Computed values

Sr$_{2}$GeO$_{4}$ [P2$_{1}$/c] was studied in r2SCAN shifted to the HSE06 gap, where its refractive index at 589 nm (at 7° from c) equals 1.77, its refractive index at 589 nm (nearly perpendicular to the bc plane) equals 1.79 and its refractive index at 589 nm (along b) equals 1.80.

Na$_{3}$OsO$_{4}$ [P2/c] was studied in r2SCAN shifted to the HSE06 gap, where its refractive index at 589 nm (nearly perpendicular to the bc plane) equals 2.04, its refractive index at 589 nm (along b) equals 2.23 and its refractive index at 589 nm (at 5° from c) equals 2.37.

MnNbO3 [P-1] was studied in r2SCAN+U shifted to the HSE06 gap, where its refractive index at 589 nm (at 55° from c) equals 2.38, its refractive index at 589 nm (at 22° from a) equals 2.83 and its refractive index at 589 nm (at 30° from b) equals 3.06.

K$_{2}$NaH$_{2}$IO$_{6}$·4H$_{2}$O [P$\bar{1}$] was studied in r2SCAN+rVV10 shifted to the HSE06 gap, where its refractive index at 589 nm (at 41° from a) equals 1.59, its refractive index at 589 nm (at 42° from c) equals 1.61 and its refractive index at 589 nm (at 51° from b) equals 1.62.

Pu$_{2}$ONBr [C2/m] was studied in r2SCAN shifted to the HSE06 gap, where its refractive index at 589 nm (at 56° from a) equals 3.03, its refractive index at 589 nm (along b) equals 3.35 and its refractive index at 589 nm (at 22° from c) equals 3.78.

Tl2PrBiS4 [P2/m] was studied in r2SCAN+rVV10 shifted to the HSE06 gap, where its refractive index at 589 nm (at 13° from a) equals 3.49, its refractive index at 589 nm (at 31° from c) equals 3.63 and its refractive index at 589 nm (along b) equals 3.64.

Within r2SCAN+rVV10 shifted to the HSE06 gap, BaLa$_{2}$Te$_{4}$ [Pnma] is found to have a refractive index at 589 nm (along a) of 3.40, a refractive index at 589 nm (along b) of 3.25 and a refractive index at 589 nm (along c) of 3.29.

Within r2SCAN+rVV10 shifted to the HSE06 gap, AgPuTe2 [P-421m] is found to have a refractive index at 589 nm (across c) of 3.30 and a refractive index at 589 nm (along c) of 2.88.

Ti$_{2}$IBr$_{3}$ [Pmn2$_{1}$] was studied in r2SCAN+U+rVV10 shifted to the HSE06 gap, where its refractive index at 589 nm (along a) equals 2.17, its refractive index at 589 nm (along b) equals 2.11 and its refractive index at 589 nm (along c) equals 2.01.

CdSb2 [I4122] was studied in r2SCAN+rVV10 shifted to the HSE06 gap, where its refractive index at 589 nm (across c) equals 5.86 and its refractive index at 589 nm (along c) equals 5.63.

Within r2SCAN shifted to the HSE06 gap, Rb2Si4O9 [P63/m] is found to have a refractive index at 589 nm (across c) of 1.63 and a refractive index at 589 nm (along c) of 1.65.

NdTaO$_{4}$ [C2/c] was studied in r2SCAN shifted to the HSE06 gap, where its refractive index at 589 nm (along b) equals 2.04, its refractive index at 589 nm (at 56° from a) equals 2.04 and its refractive index at 589 nm (at 16° from c) equals 2.12.

Within r2SCAN+U shifted to the HSE06 gap, CaCo$_{2}$Si$_{4}$O$_{12}$ [C2] is found to have a refractive index at 589 nm (nearly perpendicular to the ab plane) of 1.87, a refractive index at 589 nm (along b) of 1.90 and a refractive index at 589 nm (at 7° from a) of 1.95.

Within r2SCAN+rVV10 shifted to the HSE06 gap, C$_{8}$H$_{12}$FNO$_{4}$S [P$\bar{1}$] is found to have a refractive index at 589 nm (at 39° from b) of 1.55, a refractive index at 589 nm (at 47° from c) of 1.67 and a refractive index at 589 nm (at 24° from a) of 1.78.

Within r2SCAN+rVV10 shifted to the HSE06 gap, KC$_{6}$HO$_{4}$Cl$_{2}$·2H$_{2}$O [P2$_{1}$/c] is found to have a refractive index at 589 nm (nearly perpendicular to the bc plane) of 2.23, a refractive index at 589 nm (along b) of 2.24 and a refractive index at 589 nm (at 3° from c) of 2.68.

Na$_{2}$MgSe$_{2}$ [Ibam] was studied in r2SCAN+rVV10 shifted to the HSE06 gap, where its refractive index at 589 nm (along a) equals 2.15, its refractive index at 589 nm (along b) equals 2.09 and its refractive index at 589 nm (along c) equals 2.16.